r2SCAN run on TiCu₃Au₂ [Pmm2] finished: mean atomic volume = 15 Å3/atom
r²SCAN+rVV10 run on C₂₀H₁₄Cl₂N₂ [P-1] finished: mean atomic volume = 10 Å3/atom